First-principles data

When orthorhombic InAuBa3 [Pnma] is calculated with r²SCAN, the cell volume V is 816.4 Å³, the number of atoms in the cell is 20 and the volume per atom is 40.82 Å³.
When trigonal ZnHg2S2Se [P3m1] is calculated with r²SCAN, the cell volume V is 149.9 Å³ and the number of formula units Z is 1.
When orthorhombic NpSc2PbO8 [Cmmm] is calculated with r²SCAN, the cell volume V is 313.2 Å³ and the number of formula units Z is 2.
We ran GGA-PBEsol on rhombohedral Co [R-3m] and found that its cell volume V (hexagonal axes, 39 atoms) is 421.1 Å³.
We ran GGA-PBEsol on Mg3Ir2RhGa3 [P-62m] and found that its cell volume V is 137.9 Å³ and its number of formula units Z is 1.
We ran r²SCAN+rVV10 on Be2AlSbTe2 [P63mc] and found that its cell volume V (Z = 6) is 887.4 Å³.
When orthorhombic InAuMg2S4 [Pmm2] is calculated with PET-OMAD-S (machine-learned potential), the cell volume V is 185.7 Å³, the number of formula units Z is 1 and the volume per atom is 23.21 Å³.
When tetragonal PbLi2GeS4 [I-42m] is calculated with r²SCAN+D3, the cell volume V (16 atoms) is 327.4 Å³.
When hexagonal ordered Ba0.5Sr0.5As [P-6m2] is calculated with GGA-PBEsol, the cell volume V (4 atoms) is 130.4 Å³.
When WZ InP is calculated with GFN1-xTB (tight binding), the cell volume V is 106.8 Å³ and the number of formula units Z is 2.
When tetragonal SnMg2GeP4 [I-4] is calculated with HSE, the cell volume V is 375.5 Å³ and the number of formula units Z is 2.
When tetragonal Sn8NiSr7O24 [P4mm] is calculated with r²SCANh, the cell volume V is 527.2 Å³ and the number of formula units Z is 1.